Calculated properties

A15 Cr3Ge | r2SCAN | density 7.42 g/cm³ | energy above competing phases 39 meV/atom | cohesive energy 3.54 eV/atom | states at Fermi level 0.61 per eV per atom; vs measured: density = 7.28 g/cm³ (cubic)
ordered Au2Ga0.5Al0.5 (P4/mmm, tetragonal) | r2SCAN | density 14.6 g/cm³
Ac2HPO2 (Cm, monoclinic) | r²SCAN+D4 | density 7.48 g/cm³ | energy above competing phases -19 meV/atom
Sb3AsO4F4 (P1, triclinic) | rVV10 | density 4.783 g/cm³ | mean distance to the nearest neighbour 1.967 Å | lattice constant a 5.839 Å | lattice constant b 6.003 Å | lattice constant c 6.548 Å | mean distance from As to its 3 nearest neighbours 1.846 Å
Ti-Cr-Ni compound Ti2CrNi (P4/mmm, tetragonal) | r2SCAN | density 6.25 g/cm³
Ag-Cd-In-Sn compound Ag2CdIn2Sn (R3m, rhombohedral) | r²SCAN+rVV10 | density 7.96 g/cm³ | energy above competing phases 52 meV/atom | cohesive energy 2.74 eV/atom | states at Fermi level 0.30 per eV per atom
ordered MgS0.25Se0.75 (Amm2, orthorhombic) | HSE06 | density 2.991 g/cm³ | mean distance to the nearest neighbour 2.518 Å | lattice constant a 4.159 Å | lattice constant b 8.320 Å | lattice constant c 11.75 Å | mean distance from Se to its 4 nearest neighbours 2.567 Å
Mg2RhH5 (magnesium rhodium hydride) (P4/nmm, tetragonal) | r2SCAN | density 3.65 g/cm³
amorphous silicon strontium oxynitride (Si0.83Sr0.17O1.354N0.318) | a learned potential | density 2.842 g/cm³ | number density 71.095 atoms/nm³ | mean coordination of the cations 4.482
Er8Mn3Mo5O28 (erbium manganese molybdenum oxide) (C2, monoclinic) | r²SCAN+U | density 7.59 g/cm³ | energy above competing phases 11 meV/atom
scandium monosulphide (P63/mmc, hexagonal) | r2SCAN | density 3.61 g/cm³ | energy above competing phases 11 meV/atom | cohesive energy 5.60 eV/atom | states at Fermi level 0.44 per eV per atom; vs measured: ScS (Fm-3m): density = 3.66 g/cm³ (x-ray)
AgHg6InSi4O4F24 (P1, triclinic) | r2SCAN | density 7.05 g/cm³ | energy above competing phases 45 meV/atom | cohesive energy 3.82 eV/atom
CoAs2O6 (P-31m, trigonal) | r²SCAN+U+rVV10 | density 5.72 g/cm³ | energy above competing phases -82 meV/atom
amorphous Zr0.83Ga0.17O1.92 | r²SCAN+rVV10 (remark: a learned potential made the glass) | density 5.523 g/cm³ | Young's modulus 138.064 GPa | mean coordination of the cations 6.220 | mean bond length 2.104 Å | formation energy -3.412 eV/atom
radium nitrate (P-1, triclinic) | r²SCAN+rVV10 | density 4.65 g/cm³ | energy above competing phases 17 meV/atom | cohesive energy 4.34 eV/atom
LiBe2GaTe4 (lithium beryllium gallium telluride) (I-42m, tetragonal) | r2SCAN | density 4.87 g/cm³ | energy above competing phases 34 meV/atom | cohesive energy 3.21 eV/atom